DFT results

r²SCAN+rVV10 and r²SCAN gives Ga2AlAsSe3 in Cm a conduction-band Fröhlich electron–phonon coupling constant of 0.327, a polaronic binding energy of a conduction electron of 9.5 meV, an electron polaron effective mass of 0.15 m_0, a Fröhlich polaron coupling constant for holes of 0.874, a stabilisation energy of the hole polaron of 26 meV and an effective mass of the hole polaron of 0.96 m_0.

r²SCAN+SOC gives positive charge carriers (holes) in yttrium tribromide in R-3 a Seebeck coefficient S at T = 900 K and doping concentration 1e+18 cm⁻³ of 728 μV K⁻¹, a Seebeck coefficient S at T = 900 K and doping concentration 1e+19 cm⁻³ of 530 μV K⁻¹, a Seebeck coefficient S at T = 900 K and doping concentration 1e+20 cm⁻³ of 334 μV K⁻¹ and a Seebeck coefficient S at T = 900 K and doping concentration 1e+21 cm⁻³ of 154 μV K⁻¹.

r²SCAN+rVV10 with HSE06 band edges gives a bilayer with Bi2Se3 on top of phosphorene (remark: unreliable, as it has next to no gap) a conduction-band edge of Bi2Se3 above that of phosphorene of -1.53 eV.

HSEsol predicts that HfZr3In2 in P-3m1 (remark: without LO-TO splitting) has a maximum zone-center phonon frequency (no LO-TO splitting) of 218 cm-1.

DFT-r2SCAN gives Ti4WC5 in I4/m a calculated density of 7.15 g/cm³, an energy above the convex hull of competing phases of 4 meV/atom, a cohesive energy (E_coh) of 7.32 eV per atom and a DOS(E_F) of 0.26 per eV per atom.

DFT-r2SCAN predicts that CuNiSbS4 in Imma has a copper electric field gradient (V_zz) of 0.78 ×10²¹ V/m², an EFG asymmetry parameter η at the Cu site of 0.92, a Cu quadrupolar coupling magnitude of 4.17 MHz, a highest pure quadrupole resonance frequency of copper of 2.36 MHz, a nickel electric field gradient (V_zz) of 2.28 ×10²¹ V/m² and an EFG asymmetry parameter η at the Ni site of 0.16.

PBEsol+DMFT predicts that Mn3Al2Ge in Cmmm has a maximum dynamically screened moment of a d shell in the paramagnetic state of 2.246 Bohr magnetons and a largest instantaneous d-shell magnetic moment of 2.753 Bohr magnetons.

r²SCAN+U predicts that Li4NpO5 in I4/m has a largest sphere-integrated spin magnetisation of 1.00 Bohr magnetons.

DFT-r2SCAN predicts that the (001) surface of TiNiCu2 in I4/mmm (no spin) has a specific surface energy of 2.0 J/m².

PET-OMat-S (machine-learned potential) gives PdTe5 in C2/m (ε_biax = -1% in the (001) plane) a strain energy E_s of 0.795 meV/atom and an average in-plane stress (tensile positive) of -0.453 GPa.

DFT (LDA) gives Na2ZrTeO6 in R-3 a theoretical electronic band gap of 2.6 eV.

DFT-r2SCAN gives GaAl2P3 in Cc (remark: doubtful) a m_e* of 0.33 m_0.

r²SCAN with HSE06 band edges predicts that Sr vacancy in beta-Sr2SiO4 in P21/c (site 4e at 0.31 0.16 0.08) (remark: further charges may be stable) has a free-to-bound emission linewidth at 300 K (electron capture in charge state -1) of 0.81 eV.

DFT-r2SCAN predicts that UNi2Ge2 in I4/mmm has an abs(m_spin) on U (SOC) of 2.17 Bohr magnetons.

DFT-r2SCAN predicts that Cu5GaP in P4/mmm has a hyperbolic window width of 0.00 eV and a mean ε2 over 800–2500 nm (interband only, no Drude term) of 28.

DFT-r2SCAN gives Mg2Pd3Hg in Cmmm a palladium 4d occupation number per atom of 9.6, a Pd 4d-band center vs. E_F (occupied states) of -3.03 eV, a mercury 5d occupation number per atom of 9.9 and a Hg 5d-band center vs. E_F (occupied states) of -7.97 eV.

r²SCAN+U predicts that BaVF4 in Cmcm has a barium 5p occupation number per atom of 5.9, a normalized first moment of the occupied Ba 5p projected density of states about the VBM of -13.54 eV, a vanadium 3d occupation number per atom of 3.4, a normalized first moment of the occupied V 3d projected density of states about the VBM of -0.89 eV, a fluorine 2p occupation number per atom of 5.7 and a normalized first moment of the occupied F 2p projected density of states about the VBM of -6.20 eV.

DFT-r2SCAN predicts that Sr2AgGa in P2_1/m has a density of states at the Fermi level of 0.55 per eV per atom.

DFT-r2SCAN gives Y2MgIr4Ga3 in P-4m2 a wavelength at the reflectance minimum of 490 nm and a reflectance at the dip of 52 %.

r²SCAN+rVV10 predicts that CaBe2P2 in P-3m1 has a ΔH_f of -0.9 eV per atom.

DFT-r2SCAN gives YIr2CuB in P4/mmm a PDOS(E_F) of yttrium 4d orbitals per eV per atom of Y of 0.090, a PDOS(E_F) of iridium 5d orbitals per eV per atom of Ir of 0.15, a PDOS(E_F) of copper 3d orbitals per eV per atom of Cu of 0.046 and a PDOS(E_F) of boron 2p orbitals per eV per atom of B of 0.10.

DFT-r2SCAN predicts that VMo6Cr in Cmmm has a θ_D^el of 479.2 K.

DFT-r2SCAN predicts that yttrium triformate in R3m has a lattice vibrational free energy at 50 K of 157 meV/atom, a lattice vibrational free energy at 100 K of 156 meV/atom, a lattice vibrational free energy at 200 K of 149 meV/atom, a lattice vibrational free energy at 298 K of 136 meV/atom, a lattice vibrational free energy at 600 K of 72 meV/atom and a lattice vibrational free energy at 1000 K of -55 meV/atom.

r²SCAN+rVV10 gives K4Y3NpS8 in R-3m a ⟨q_Bader⟩(K) of 0.80 e, a ⟨q_Bader⟩(Y) of 2.03 e, a ⟨q_Bader⟩(Np) of 1.89 e and a ⟨q_Bader⟩(S) of -1.40 e.

DFT-HSE06 predicts that a (110) slab of Cu2In2SeS3 in C2 (outermost layer Cu, subsurface S, from the bulk band edges) has a surface ionization potential (IP) of 5.7 eV.

DFT-r2SCAN gives Ru3Ir in P63/mmc (remark: metallic, and in good metals electrons carry most of the heat) an electronic thermal conductivity κ_e at 300 K estimated using the Wiedemann-Franz law of 100 W/(m·K), a bulk/shear modulus ratio of 1.74, a v_l of 6.43 km/s, a S-wave velocity V_S of 3.66 km/s, a Debye velocity of 4.07 km/s, a Θ_D of 507 K and a minimum phonon thermal conductivity of 1.3 W/(m·K).

AM05 predicts that a (11-20) slab of Ca2AsI in R-3m (4.3 Å thick film) has a surface electron affinity χ of 1.8 eV.

r²SCAN+rVV10 predicts that Ba2Mg2As3 in C2/m has a bulk modulus K of 47 GPa.

DFT-r2SCAN predicts that Zn2GeSiAs4 in I-4 (T = 300 K) has a median free path of the heat carriers of 250 nm, a median group velocity of heat-carrying phonons of 2.6 km/s and a median lifetime of heat-carrying phonons of 70 ps.

PBEsol+DMFT predicts that MnCoPd2Ni2 in P2/m has a maximum dynamically screened moment of a d shell in the paramagnetic state of 3.625 Bohr magnetons and a largest instantaneous d-shell magnetic moment of 3.769 Bohr magnetons.

DFT-r2SCAN predicts that a (111) slab of Ba2Sr6Au in Fm-3m (14.1 Å thick film) (remark: doubtful) has a DOS within ~0.2 eV of E_F of 1.249 states/eV per atom.

DFT-r2SCAN gives LaIrZnAl in R3m a volume per atom of 21 Å^3/atom.